tetragonal Ti-Rh-Al compound Ti₂RhAl₈ (#123) / HSE (remark: doubtful: it includes the strain energy of another functional's geometry) / ΔEf -0.56 eV/atom
monoclinic Rb₃La₂ScTe₆ (rubidium lanthanum scandium telluride) (#12) / r2SCAN+rVV10 / ΔEf -1.64 eV/atom
monoclinic Mg-Rh-In compound Mg₃RhIn₃ (#12) / r²SCAN / ΔEf -0.26 eV/atom
MnRh2 (Pnma) / r²SCAN / ΔEf -0.27 eV/atom
orthorhombic Ti-Nb-Rh compound TiNb₂Rh₃ (#65) / r²SCAN / ΔEf -0.55 eV/atom
tetragonal Ga₂GeTe (#122) / GGA-PBEsol / ΔEf -0.16 eV/atom
tetragonal NaLuF₄ (sodium lutetium fluoride) (#141) / r²SCAN / ΔEf -3.93 eV/atom
rhombohedral NiFe₂PdO₆ (nickel iron palladium oxide) (#146) / r2SCAN+U / ΔEf -1.25 eV/atom
monoclinic Mg-Cu-In compound MgCuIn₃ (#14) / r²SCAN / ΔEf -0.04 eV/atom
Tl2Ag2USe4 (C2/m) / r2SCAN+rVV10 / ΔEf -0.77 eV/atom
InAlAsSb (R3m) / GGA-PBEsol / ΔEf -0.14 eV/atom
tetragonal Y-Rh-Au compound Y₄Rh₃Au (#123) / r²SCAN / ΔEf -0.86 eV/atom